Simulation summary

Crystal, Symmetry, Method, Result
Pd₅Al₃, No. 65, r2SCAN, lowest zone-centre optic mode frequency (negative when imaginary) 49.09 cm-1; mean linear thermal expansivity at 300 K 11.85 ppm/°C; average Grüneisen parameter at 300 K 2.323; C_p(300 K) 192.08 J/(mol K); S at 298.15 K 256.56 J/(mol K)
ScHfSb₂, No. 166, r2SCAN, formation energy relative to the convex hull 68 meV atom⁻¹; cohesive energy per atom 4.67 eV atom⁻¹; Fermi-level density of states 0.50 per eV per atom; unrenormalized Sommerfeld coefficient γ_0 4.68 mJ/(mol K²); calculated density 7.83 g/cm^3; energy of formation including the spin-orbit interaction -0.805 eV atom⁻¹
Hf3RhCo2, Cmmm, PBEsol+DMFT, electronic heat capacity coefficient 22.146 mJ/(mol K²)
Rh₂ZnAl, No. 123, PBEsol+DMFT, electronic heat capacity coefficient 2.904 mJ/(mol K²)
Ti₈FeCo₂, No. 12, r2SCAN, formation energy relative to the convex hull 80 meV atom⁻¹; cohesive energy per atom 4.80 eV atom⁻¹; Fermi-level density of states 0.59 per eV per atom; unrenormalized Sommerfeld coefficient γ_0 15.2 mJ/(mol K²); calculated density 5.59 g/cm^3
Y₃RhO, No. 62, "r2SCAN, harmonic, at constant volume", lattice specific heat at 298 K in the harmonic approximation (r2SCAN) 117.0 J/(mol K)
Ba₃SeO₆, No. 148, r2SCAN, vibrational entropy at 50 K 36 J/(mol K); vibrational entropy at 100 K 96 J/(mol K); vibrational entropy at 200 K 192 J/(mol K); vibrational entropy at 298 K 267 J/(mol K); vibrational entropy at 600 K 421 J/(mol K); vibrational entropy at 1000 K 544 J/(mol K)
Ba₂Co(BO₃)₂, No. 12, r2SCAN+U, constant-volume heat capacity at 50 K 42 J/(mol K); constant-volume heat capacity at 100 K 99 J/(mol K); constant-volume heat capacity at 200 K 160 J/(mol K); constant-volume heat capacity at 298 K 192 J/(mol K); constant-volume heat capacity at 600 K 241 J/(mol K); constant-volume heat capacity at 1000 K 260 J/(mol K)
Ti₄NO, No. 10, PBEsol+DMFT, electronic heat capacity coefficient 11.040 mJ/(mol K²)
Ca₂IrB₁₀, No. 55, r2SCAN, formation energy relative to the convex hull 57 meV atom⁻¹; cohesive energy per atom 6.11 eV atom⁻¹; Fermi-level density of states 0.17 per eV per atom; unrenormalized Sommerfeld coefficient γ_0 5.1 mJ/(mol K²); calculated density 4.63 g/cm^3; energy of formation including the spin-orbit interaction -0.477 eV atom⁻¹
InTaSe₂, No. 187, r2SCAN, formation energy relative to the convex hull 32 meV atom⁻¹; cohesive energy per atom 4.57 eV atom⁻¹; Fermi-level density of states 0.49 per eV per atom; unrenormalized Sommerfeld coefficient γ_0 4.68 mJ/(mol K²); calculated density 8.15 g/cm^3; energy of formation including the spin-orbit interaction -0.709 eV atom⁻¹
Ba2YMn3O7, Pmmm, r2SCAN+U, formation energy relative to the convex hull 32 meV atom⁻¹; Fermi-level density of states 0.10 per eV per atom; unrenormalized Sommerfeld coefficient γ_0 3.1 mJ/(mol K²); calculated density 5.88 g/cm^3